DFT results

Crystal & Symmetry & Theory & Altermagnetic (AM) stabilisation energy ΔE = min(E$_{non}$-AM) − min(E$_{AM}$) [meV per magnetic atom] & Average AM spin splitting [eV] & max. AM spin splitting [eV] & Current spin polarization P (maximized over direction) [%] \\
\hline
MnRuO4 & I41md & r2SCAN & 10.7 & 0.147 & 0.68 & 17 \\